monoclinic CaCdAl₈O₁₄ (C2), uniaxial strain ∥ [010]: +0.75%; DFT-PBEsol; energy relative to the unstrained cell: 0.309 meV/atom; uniaxial stress, positive in tension: 1.110 GPa
hexagonal Mn₂Ge (P6₃/mmc), biaxially strained by +1.5% in the (0001) plane; CHGNet 0.3.0 (machine-learned potential); energy relative to the unstrained cell: 3.927 meV/atom; mean in-plane stress, positive in tension: 3.239 GPa
tetragonal TiIr (P4/mmm), uniaxial strain ∥ [001]: -0.8%; HSE12s+SOC (remark: doubtful); energy relative to the unstrained cell: 1.024 meV/atom
Cr (Im-3m), +2.25% shear strain between [001] and [110]; ADP (force field); energy relative to the unstrained cell: 2.030 meV/atom; shear stress: 2.474 GPa
tetragonal ordered MgSe₀.₂₅Te₀.₇₅ (I4̄2m), biaxially strained by +1.6% in the (001) plane; PET-OMat-S+D3(BJ) (machine-learned potential); energy relative to the unstrained cell: 1.345 meV/atom; mean in-plane stress, positive in tension: 0.435 GPa
orthorhombic BiCuO₄ (Cmmm), biaxially strained by +1% in the (001) plane, cell otherwise fixed; PET-OMat-S (machine-learned potential); energy relative to the unstrained cell: 2.103 meV/atom; mean in-plane stress, positive in tension: 2.678 GPa
GaSbO4 (C2/m), +0.75% shear strain between [010] and [001]; DFT-r2SCAN; energy relative to the unstrained cell: 0.110 meV/atom; shear stress: 0.386 GPa
tetragonal PtMn (P4/mmm), uniaxial strain ∥ [001]: +1.6%; DFT-r2SCAN; energy relative to the unstrained cell: 1.553 meV/atom; uniaxial stress, positive in tension: 2.221 GPa
cubic lead metasilicate (PbSiO₃) (Pm3̄m), biaxially strained by -3% in the (001) plane; rMS-RPBEl; energy relative to the unstrained cell: 15.75 meV/atom; mean in-plane stress, positive in tension: -8.515 GPa
RbKAuAs (P21/m), -1.5% biaxial strain in the (010) plane; DFT-r2SCAN; energy relative to the unstrained cell: 2.021 meV/atom; mean in-plane stress, positive in tension: -0.705 GPa
Zr2TaNbO8F2 (P2), +0.75% biaxial strain in the (001) plane; r2SCAN+D3(BJ)-ATM; energy relative to the unstrained cell: 1.518 meV/atom; mean in-plane stress, positive in tension: 2.403 GPa
rhombohedral LiCa₂AgBr₆ (R3), uniaxial strain ∥ [11̄00]: +4.5%; PET-OMat-S (machine-learned potential); energy relative to the unstrained cell: 3.492 meV/atom; uniaxial stress, positive in tension: 0.821 GPa
monoclinic CaSbO₂Cl (P2₁/m), biaxially strained by -1% in the (001) plane; PBEsol+D3(BJ); energy relative to the unstrained cell: 1.273 meV/atom; mean in-plane stress, positive in tension: -1.002 GPa
tetragonal BSi₂As (I4̄2d), biaxially strained by +1.5% in the (001) plane, cell otherwise fixed; DFT-r2SCAN; energy relative to the unstrained cell: 6.133 meV/atom; mean in-plane stress, positive in tension: 3.902 GPa
MoSi2-type Ti2Pd (I4/mmm), +1.5% biaxial strain in the (110) plane, other dimensions held; PET-MAD-S 1.6 (machine-learned potential); energy relative to the unstrained cell: 6.418 meV/atom; mean in-plane stress, positive in tension: 4.163 GPa
tetragonal Ca₃ScAu₄ (P4/mmm), biaxially strained by -4.5% in the (001) plane; DFT-r2SCAN (remark: doubtful); energy relative to the unstrained cell: 27.75 meV/atom
trigonal CoPt₂Cu₂ (P3̄m1), uniaxial strain ∥ [0001]: -1.2%; PET-OMat-S (machine-learned potential); energy relative to the unstrained cell: 1.574 meV/atom; uniaxial stress, positive in tension: -3.120 GPa
monoclinic Ga₂Se₂S (Cm), biaxially strained by -4.5% in the (100) plane, cell otherwise fixed; r2SCAN+D3(BJ)-ATM; energy relative to the unstrained cell: 49.37 meV/atom; mean in-plane stress, positive in tension: -8.671 GPa
hexagonal silver aluminate (AgAlO₂) (P6₃/mmc), [0001]–[112̄0] shear strain: +4.5%; MACE-MPA-0 (machine-learned potential); energy relative to the unstrained cell: 2.323 meV/atom; shear stress: 1.434 GPa
half-Heusler TaIrGe, biaxially strained by +2% in the (110) plane, cell otherwise fixed; SCAN+rVV10; energy relative to the unstrained cell: 21.91 meV/atom; mean in-plane stress, positive in tension: 9.798 GPa
orthorhombic BaAg₂SiO₃Se (Cmm2), biaxially strained by -2% in the (100) plane; PET-MAD-S 1.6 (machine-learned potential); energy relative to the unstrained cell: 4.220 meV/atom; mean in-plane stress, positive in tension: -1.941 GPa
monoclinic InBiO₄ (P2/c), biaxially strained by +3% in the (001) plane; SOGGA11; energy relative to the unstrained cell: 12.01 meV/atom; mean in-plane stress, positive in tension: 4.891 GPa
tetragonal Fe₂Co₅Ni (I4/mmm), uniaxial strain ∥ [001]: -3%; BEEF-vdW; energy relative to the unstrained cell: 3.675 meV/atom; uniaxial stress, positive in tension: -3.148 GPa
tetragonal B₂PAs (I4̄2d), uniaxial strain ∥ [110]: -1.5%; DFT-PBEsol; energy relative to the unstrained cell: 3.094 meV/atom; uniaxial stress, positive in tension: -5.351 GPa
tetragonal potassium azide, uniaxial strain ∥ [100]: -2%; DFT-r2SCAN; energy relative to the unstrained cell: 0.866 meV/atom; uniaxial stress, positive in tension: -0.850 GPa
tetragonal red lead (Pb₃O₄) (P4₂/mbc), biaxially strained by -1% in the (100) plane; SevenNet-0 (machine-learned potential); energy relative to the unstrained cell: 0.497 meV/atom; mean in-plane stress, positive in tension: -0.424 GPa
trigonal ordered Rb₀.₅K₂.₅P (P3m1), biaxially strained by +0.75% in the (0001) plane; PET-OMat-S+D3(BJ) (machine-learned potential); energy relative to the unstrained cell: 0.470 meV/atom; mean in-plane stress, positive in tension: 0.282 GPa
rhombohedral LaAlO3 (R-3c), -3% biaxial strain in the (0001) plane; PBEsol+D3(BJ); energy relative to the unstrained cell: 29.37 meV/atom; mean in-plane stress, positive in tension: -15.50 GPa
monoclinic TiNbGe₂Si₂ (C2), uniaxial strain ∥ [010]: -0.8%; PET-OMAD-S (machine-learned potential); energy relative to the unstrained cell: 0.755 meV/atom; uniaxial stress, positive in tension: -1.983 GPa
zinc-blende AlP (F-43m), -2.4% biaxial strain in the (111) plane, other dimensions held; DFT (LDA); energy relative to the unstrained cell: 16.83 meV/atom; mean in-plane stress, positive in tension: -5.851 GPa
tetragonal barium disulfide (BaS₂) (I4/mcm), biaxially strained by +1% in the (001) plane; DFT-r2SCAN; energy relative to the unstrained cell: 1.461 meV/atom; mean in-plane stress, positive in tension: 0.935 GPa
Ca2CdPSb (Cmc21), +1% uniaxial strain along [100]; PET-OMat-S+D3(BJ) (machine-learned potential); energy relative to the unstrained cell: 0.631 meV/atom; uniaxial stress, positive in tension: 0.769 GPa